Crystal, Space group, Method, Result
CoNi5Si4, P21/m, r²SCAN, cell volume 230.2 Å³; number of atoms in the cell 20
rubidium tetrachloroaurate(III), C2/c, vdW-DF2, unit cell volume (24 atoms) 738.5 Å³; volume per atom 30.77 Å³
hafnium(IV) telluride, P63mc, rVV10, cell volume 191.2 Å³; number of atoms in the cell 6
NbMo7, Im-3m, PBEsol, unit cell volume (16 atoms) 249.1 Å³
Ti6Ge2Ta, P-62m, WC, conventional cell volume (Z = 1) 149.8 Å³
NaInS2, P-4m2, HSE06, unit cell volume (Z = 1) 106.8 Å³; volume per atom 26.70 Å³
Fe2Ti2O7, P-1, r²SCAN+U, volume of the unit cell (Z = 2) 230.8 Å³
Li2Mg3Al2Te2Se5, P-3m1, r²SCAN, conventional cell volume 337.8 Å³; number of formula units Z 1; volume per atom 24.13 Å³
BaCdPF, P4/nmm, MACE-MPA-0 (machine-learned potential), unit cell volume 186.4 Å³; number of formula units Z 2
As3N5, C2/c, r²SCAN, cell volume (32 atoms) 488.4 Å³
LiPtSn, F-43m, HSE06, volume of the unit cell (Z = 4) 233.2 Å³
CuAl2-type dimolybdenum boride, -, PBEsol, unit cell volume (Z = 4) 143.3 Å³; volume per atom 11.94 Å³
GaAl3Te6, Pm, r²SCAN, volume of the conventional unit cell (10 atoms) 326.5 Å³
bismuth orthovanadate, P21/m, PBE, cell volume V (12 atoms) 168.6 Å³; volume per atom 14.05 Å³
CaHf2B6, P6/mmm, r²SCAN, unit cell volume (Z = 1) 95.31 Å³
CdZn2TeSe2, Cc, r²SCAN+rVV10, volume of the conventional unit cell 627.1 Å³; number of formula units Z 4
K2LaIrO6, Fm-3m, r²SCAN, unit cell volume 617.6 Å³; number of formula units Z 4; volume per atom 15.44 Å³
CrRu2Sn, R-3m, PBEsol, "unit cell volume (hexagonal axes, Z = 3) 174.5 Å³"
copper antimony disulphide, R3m, PBE, "unit cell volume (hexagonal axes, 12 atoms) 271.8 Å³; volume per atom 22.65 Å³"
BeAgAuGeS4, I-4, r²SCAN, cell volume V 313.5 Å³; number of atoms in the cell 16
disodium peroxide, P-62m, rSCAN, cell volume 143.5 Å³; number of atoms in the cell 12
rhombohedral antimony tritelluride, -, rev-vdW-DF2, unit cell volume (hexagonal axes) 491.4 Å³; number of atoms in the cell 15; volume per atom 32.76 Å³
Zr2AgGa2, P4/mbm, r²SCAN, volume of the unit cell (Z = 2) 186.1 Å³; volume per atom 18.61 Å³
AlIn2Ga2P5, I-4m2, PET-OMAD-S (machine-learned potential), volume of the unit cell 444.3 Å³; number of formula units Z 2
ordered Sn0.5Ge0.5O, Pc, vdW-DF3-opt2, volume of the conventional unit cell (8 atoms) 142.0 Å³
Mn2Mg5Ga, Pbam, r²SCAN, cell volume V 302.4 Å³; number of formula units Z 2
CdHgZn2Te4, Cm, Stillinger-Weber (force field), unit-cell volume 495.2 Å³; number of formula units Z 2
Cu5CoSc6O13, Amm2, r²SCAN+U, cell volume 622.5 Å³; number of atoms in the cell 50
Ca2Pd2In, C2/c, PBEsol, unit cell volume (Z = 4) 447.3 Å³
ruthenium metal, -, HSE06, volume of the conventional unit cell (2 atoms) 26.43 Å³
RbLiSnF6, P312, BLYP, volume of the unit cell (Z = 1) 164.8 Å³; volume per atom 18.31 Å³
InGaAs2, P3m1, PBE, volume of the unit cell 323.3 Å³; number of formula units Z 3